compound & symmetry & system & theory & remark & result \\
\hline
MgCa$_{3}$Te$_{4}$ & P4/mmm & (001) face, CaTe termination above MgTe, from the bulk band edges & r2SCAN+rVV10 & - & surface ionization energy 4.31 eV \\
SnSrBa & Pnma & (001) face, Ba termination above Sn, from the bulk band edges & HSE & - & surface ionization energy 2.34 eV \\
MoZnSr$_{2}$O$_{6}$ & I4/m & (101) face, half a plane of Zn termination above O, from the bulk band edges & r²SCAN & - & surface ionization energy 5.21 eV \\
GaSF & Pnnm & sheet, 4 ML & r2SCAN-L & - & surface ionization energy 8.51 eV \\
NbSe$_{2}$Cl$_{2}$ & - & sheet & GGA-PBEsol & - & ionization potential 5.21 eV \\
GaInSe$_{2}$ & P3m1 & sheet, 3 ML & rev-vdW-DF2 & doubtful & surface ionization energy 5.51 eV \\
KAuTe2 & P4/mbm & (100) surface, 12.1 Å film & WC & - & surface ionization energy 5.09 eV \\
LaSi$_{2}$N$_{3}$Cl$_{2}$ & R32 & (0001) face & r²SCAN & - & surface ionization energy 6.97 eV \\
GaCa$_{2}$PN$_{4}$ & Pmn2$_{1}$ & (110) face & r²SCAN & - & surface ionization energy 2.76 eV \\
orthorhombic TiGd$_{2}$O$_{5}$ & - & (001) face, O termination above Gd, from the bulk band edges & r²SCAN & - & surface ionization energy 5.61 eV \\
Sn$_{2}$AgTeS$_{3}$ & R$\bar{3}$m & (0001) face, half a plane of Sn termination above Te, from the bulk band edges & HSE & - & surface ionization energy 5.07 eV \\
In$_{4}$Cu$_{3}$AgTe$_{8}$ & P1 & (102) face, 2 Te termination above AgCuIn$_{2}$, from the bulk band edges & HSE & - & surface ionization energy 5.22 eV \\
nitratine (sodium nitrate) & R$\bar{3}$c & (10$\bar{1}$1) face, half a plane of NaO$_{2}$ termination above NO, from the bulk band edges & r²SCAN & - & surface ionization energy 6.63 eV \\
strontium cyanate & R3c & (11$\bar{2}$0) face, O termination above O and Sr, from the bulk band edges & r²SCAN & - & surface ionization energy 5.61 eV \\
InAlO3 & R3c & (11-20) surface & r²SCAN & - & surface ionization energy 6.83 eV \\
thorianite (thorium dioxide) & - & (111) face, O termination above Th, from the bulk band edges & r²SCAN & - & surface ionization energy 6.30 eV \\
Ba$_{2}$Li$_{2}$AsP & Pmmn & (101) face & r²SCAN & - & surface ionization energy 3.18 eV \\
Al$_{3}$CuAs$_{2}$Se$_{2}$ & P$\bar{4}$m2 & (001) face & r2SCAN+rVV10 & - & surface ionization energy 6.01 eV \\
ZnCaO$_{2}$ & Pna2$_{1}$ & (100) face, CaO termination above Zn, from the bulk band edges & r²SCAN & - & surface ionization energy 4.64 eV \\
Cd2SnSiP4 & I-4 & (100) surface, 5.8 Å film & HISS & - & surface ionization energy 5.24 eV \\
BaPt4As6 & C2/c & (11-1) surface, ending in half a plane of Ba over As, from the bulk band edges & r²SCAN & - & surface ionization energy 4.14 eV \\
eta-uranium trioxide & - & (110) face & r²SCAN & - & surface ionization energy 7.08 eV \\
K2SrNb6Cl18 & R-3 & (10-11) surface, ending in Cl over Sr, from the bulk band edges & r²SCAN & - & surface ionization energy 5.23 eV \\
Nb$_{3}$MgO$_{8}$ & Cm & (010) face, Nb3MgO8 termination above Nb3MgO8, from the bulk band edges & HSE & - & surface ionization energy 4.28 eV \\